{"formula": "barium zincate (BaZnO2)", "sg": "No. 152", "case": "holes in the valence band", "xc": "r2SCAN+SOC", "Seebeck coefficient at 600 K and a carrier concentration of 1e+18 cm⁻³ [μV K⁻¹]": 799, "Seebeck coefficient at 600 K and a carrier concentration of 1e+19 cm⁻³ [μV K⁻¹]": 601, "Seebeck coefficient at 600 K and a carrier concentration of 1e+20 cm⁻³ [μV K⁻¹]": 404, "Seebeck coefficient at 600 K and a carrier concentration of 1e+21 cm⁻³ [μV K⁻¹]": 215}
{"formula": "RuNiSe4", "sg": "No. 14", "case": "at T = 600 K", "xc": "DFT-r2SCAN", "cubic anharmonic force as a percentage of the harmonic force at classical thermal displacements": 18, "percent 4-phonon contribution to τ⁻¹ of heat-carrying phonons": 13, "coherence contribution to lattice thermal conductivity in percent": 4}
{"formula": "Sr2NbWN5", "sg": "Cmc21", "xc": "DFT-r2SCAN", "heat capacity per unit mass at constant volume and 298 K [kJ/(kg K)]": 0.328}
{"formula": "Pd5Mg2P2", "sg": "No. 123", "xc": "DFT-r2SCAN", "bulk modulus B [GPa]": 140}
{"formula": "VNiPt2", "sg": "Pmmn", "xc": "DFT-r2SCAN", "modulus of elasticity in shear [GPa]": 95.8, "elastic modulus (E) [GPa]": 256, "Poisson's ratio": 0.34, "ρ [g/cm^3]": 15.5, "bulk modulus [GPa]": 262, "universal elastic anisotropy index": 0.49}
{"formula": "cubic TiIr3(100)/hexagonal CaP(10-10)", "xc": "r2SCAN+rVV10 with HSE06 band edges", "remark": "this method failed a lab check: a barrier's change between two metals on one substrate", "E_c − E_F at the interface [eV]": 0.244, "E_F − E_v at the interface [eV]": 0.783}
{"formula": "TcNbO4", "sg": "No. 109", "xc": "r2SCAN shifted to the HSE06 gap", "computed onset–gap separation (E_onset − E_gap) [eV]": 0.16, "threshold energy for direct absorption of 10 per micrometer [eV]": 2.23, "linear absorption coefficient (direct transitions, 589 nm) [per μm]": 3.7, "ideal solar cell efficiency η (thickness L = 0.5 μm, direct absorption) [%]": 19.4}
{"formula": "AlInMgS4", "sg": "No. 74", "xc": "DFT-HSE06", "computed E_g (direct) [eV]": 2.07, "computed E_g (with SOC) [eV]": 2.07}
{"formula": "Cr4MnCoS8", "sg": "No. 216", "case": "at T = 300 K", "xc": "DFT-r2SCAN", "cubic anharmonic force as a percentage of the harmonic force at classical thermal displacements": 16, "percent 4-phonon contribution to τ⁻¹ of heat-carrying phonons": 4, "coherence contribution to lattice thermal conductivity in percent": 1}
{"formula": "Al3CuZr3Ge2", "sg": "No. 189", "xc": "DFT-PBEsol", "remark": "without LO-TO splitting", "highest Γ-point phonon frequency [cm⁻¹]": 324}
{"formula": "Zr2HfNbSe8", "sg": "C2/m", "xc": "r2SCAN+rVV10", "remark": "without LO-TO splitting", "highest Γ-point phonon frequency [cm⁻¹]": 263}
{"formula": "AlFeSc", "sg": "No. 38", "xc": "DFT-r2SCAN", "bulk modulus B [GPa]": 103}
{"formula": "Al3BP3As", "sg": "No. 25", "xc": "MACE-MPA-0 (machine-learned potential)", "frequency of the lowest Γ-point optical mode (negative values denote imaginary frequencies) [cm⁻¹]": 91.97}
{"formula": "FeMo2W", "sg": "No. 65", "xc": "DFT-r2SCAN", "W 5d orbital occupancy per atom": 4.9, "E_F-referenced center of mass of the occupied W 5d partial DOS [eV]": -3.17, "Mo 4d orbital occupancy per atom": 5.3, "E_F-referenced center of mass of the occupied Mo 4d partial DOS [eV]": -2.88, "Fe 3d orbital occupancy per atom": 6.6, "E_F-referenced center of mass of the occupied Fe 3d partial DOS [eV]": -2.81}
{"formula": "Ni4CoSb4Te", "sg": "No. 63", "xc": "DFT-r2SCAN", "ρ [g/cm^3]": 8.73, "E_coh [eV atom⁻¹]": 3.76, "DOS at the Fermi level [per eV per atom]": 0.51}
{"formula": "TiZn4", "sg": "Imma", "xc": "DFT-r2SCAN", "real part ε_1 of the complex permittivity for 633 nm light": -0.58, "absorptive part ε_2 of the complex permittivity for 633 nm light": 18}